Simulation summary

HSE06 hybrid DFT run on BiLaOSe2 in P4/nmm finished: computed minimum vertical gap between the valence and conduction bands = 1.05 eV
r2SCAN meta-GGA run on Be2Th (11-22) surface in P6/mmm finished: γ_surf = 1.53 J m-2